DFT results

orthorhombic lead cadmium tin telluride Pb2CdSnTe4 in F222, orthorhombic by r²SCAN => volume of the unit cell (Z = 4) 1040 Å³, volume per atom 32.50 Å³
monoclinic calcium yttrium lutetium oxide Ca2Y3LuO8 in Cm, monoclinic by PBEsol => cell volume V 383.3 Å³, number of formula units Z 2